First-principles data

## TaMn5Al4 (space group P4/mmm, tetragonal)
DFT (PBEsol) results
volume of the conventional unit cell: 127.3 Å³
number of formula units Z: 1

## CaTl2Si2 (space group P4mm, tetragonal)
SevenNet-0 (machine-learned potential) results
unit cell volume (Z = 1): 153.1 Å³
volume per atom: 30.61 Å³

## L12 Fe3Al (space group Pm-3m)
DFT (PBE) results
unit cell volume (4 atoms): 48.64 Å³

## Ta2O5 (space group Cmmm, orthorhombic)
hybrid DFT (HSE06) results
volume of the conventional unit cell (14 atoms): 192.2 Å³

## cubic BaCl2 (space group Fm-3m, cubic)
DFT-LDA results
cell volume V (Z = 4): 367.9 Å³

## ZrCuSiAs-type LaZnAsO (space group P4/nmm, tetragonal)
DFT-LDA results
unit-cell volume (Z = 2): 144.2 Å³

## Nb4Co (space group I4/m, tetragonal)
DFT (r2SCAN) results
unit cell volume: 164.9 Å³
number of formula units Z: 2
volume per atom: 16.49 Å³

## CuTiGe (space group Pnma, orthorhombic)
DFT (r2SCAN) results
cell volume (Z = 4): 172.4 Å³
volume per atom: 14.37 Å³

## InGaAlAs3 (space group P6_3mc, hexagonal)
DFT (PBEsol) results
unit cell volume: 293.8 Å³
number of atoms in the cell: 12
volume per atom: 24.48 Å³

## MgCd3O4 (space group P-43m, cubic)
DFT (PBEsol) results
unit cell volume: 119.5 Å³
number of formula units Z: 1

## LaLuY2O6 (space group Cm, monoclinic)
DFT (PBEsol) results
conventional cell volume: 275.1 Å³
number of formula units Z: 2

## AgPb2(PO4)2 (space group P-1)
DFT (r2SCAN) results
volume of the conventional unit cell (13 atoms): 201.4 Å³

## Sn7Si9 (space group R3m, rhombohedral)
DFT-LDA results
unit-cell volume (hexagonal axes): 1200 Å³
number of formula units Z: 3
volume per atom: 25.00 Å³

## Ca2MgNBi (space group P4/mmm, tetragonal)
hybrid DFT (HSE06) results
cell volume: 106.4 Å³
number of atoms in the cell: 5

## KAcTe2 (space group P6_3/mmc, hexagonal)
r2SCAN+rVV10 results
cell volume V: 328.8 Å³
number of atoms in the cell: 8
volume per atom: 41.10 Å³

## Pt5Ag (space group P-62m, hexagonal)
EAM (force field) results
conventional cell volume: 91.24 Å³
number of formula units Z: 1